Simulation summary

## LuN<sub>4</sub>O<sub>2</sub>ScTa<sub>2</sub> in Fmm2, No. 42
MACE-MPA-0+D3(BJ) (machine-learned potential) results
mean atomic volume: 12 Å3/atom